Computed values

NiAs-type AlAs; PET-OMAD-S (machine-learned potential); elastic tensor component C44: 18.78 GPa; polycrystalline Poisson's ratio ν (Hill average): 0.349; longitudinal wave velocity of the polycrystalline aggregate: 5.066 km/s; shear sound speed (polycrystalline): 2.440 km/s; Debye characteristic temperature from elastic data: 311.5 K [observed: AlAs (F-43m): Poisson's ratio 0.27, longitudinal speed of sound 5.7 km/s (approximate, derived from GaAs/AlAs superlattice line frequencies with elastic model, along growth axis, Raman folded acoustic phonons); AlAs (sphalerite, F-43m): Debye temperature 417 K]
Pb2ScPaS6 (R3); r2SCAN+rVV10; conduction-band effective mass parallel to the ab plane: 21 m0; effective mass of electrons along the crystallographic c axis: 14 m0
cubic YZr₇ intermetallic (Fm-3m); r²SCAN; number of electrons in occupied 4d states per Y atom: 2.3; yttrium 4d band centre (filled states only, Fermi level at zero): -1.49 eV; number of electrons in occupied 4d states per Zr atom: 3.1; zirconium 4d band centre (filled states only, Fermi level at zero): -1.31 eV
MgV2Cl6 (C2/m); r2SCAN+U+rVV10; conduction-band mass along the layers: 3.7 m0; electron effective mass mn* (density of states): 6.9 m0; conduction band effective density of states Nc at 300 K: 4.6e+20 per cm³; energy of the next same-spin conduction band above the lowest conduction band: 0.02 eV; hole mass: 13 m0; mh* (∥ layers): 12 m0
tetragonal ScNiCu₂ intermetallic (I4/mmm); r²SCAN; abs(CQ) for Ni: 30.5 MHz; max. NQR freq. (Ni): 15.2 MHz; EFG tensor eigenvalue Vzz for Cu: -0.75 ×10²¹ V/m²; quadrupole asymmetry parameter for copper: 0.00; abs(CQ) for Cu: 4.00 MHz; max. NQR freq. (Cu): 2.00 MHz
YScGe2 (Amm2); MACE-MPA-0 (machine-learned potential) (remark: without LO-TO splitting); highest phonon wavenumber at q = 0 (without LO–TO splitting): 213 1/cm
orthorhombic In₅P₃S₃ (Pmm2); HSE; computed band-gap energy: 1.7 eV
RbV2(PO4)3 (C2); r2SCAN+U; average net Bader charge per Rb atom: 0.90 e; average net Bader charge per V atom: 2.36 e; average net Bader charge per P atom: 3.90 e; average net Bader charge per O atom: -1.44 e